TaMo [C2/m] by r2SCAN -> volume 17 Å³/atom
AuPS4 [P-1], self-trapped hole (STH) by r²SCAN+rVV10 (remark: no self-trapped carrier was found) -> trapping energy 0.00 eV
Cu (111)–polar orthorhombic hafnia-type HfO2 (110) interface by r²SCAN+rVV10 (remark: this method failed a lab check: a work of adhesion's change between two substrates) -> work of separation 1.30 J/m², work of adhesion (at most twice the metal's surface energy) 1.30 J/m², contact angle 107 degrees
La2Ge2Te [R-3m] by PET-OMat-S (machine-learned potential) -> formation energy -1.1 eV/atom
ordered Ga0.5Al0.5Te0.5S0.5 [P3m1], -0.8% biaxial strain in the (0001) plane by r²SCAN+rVV10 -> calculated smallest direct gap 1.298 eV
amorphous O0.6Sc0.4, holes trapped by the film itself, mean over sites by HSE06 (remark: this method failed its lab check; a learned potential made the glass) -> transition level above valence band (+2/+1) 1.78 eV, transition level below conduction band (+2/+1) 3.71 eV, transition level above valence band (+1/0) 0.90 eV, transition level below conduction band (+1/0) 4.59 eV, transition level above valence band (+2/0) 1.34 eV, transition level below conduction band (+2/0) 4.15 eV
Ba2RuO5 [I4mm] by r2SCAN -> lattice thermal conductivity along a at 300 K by the Boltzmann equation in r2SCAN 1.79 W/(m K), lattice thermal conductivity along b at 300 K by the Boltzmann equation in r2SCAN 1.79 W/(m K), lattice thermal conductivity along c at 300 K by the Boltzmann equation in r2SCAN 2.17 W/(m K), free path beyond which half of the heat is carried at 300 K by the Boltzmann equation in r2SCAN 12.2 nm, mean lattice thermal conductivity with one isotope of each element at 300 K by the Boltzmann equation in r2SCAN 1.93 W/(m K), share of the heat-carrying phonons' scattering that is by four-phonon collisions at 300 K by the Boltzmann equation in r2SCAN 9.8 %
MgPtTeO6 [P-31c], at 300 K by r2SCAN -> median free path (heat carriers) 56 nm, median speed (heat carriers) 3.0 km/s, median lifetime (heat carriers) 17 ps